Formula  Space group  Functional  Density of states at the Fermi level [per eV per atom]
YPd4Cu3  P4/mmm  r²SCAN  0.31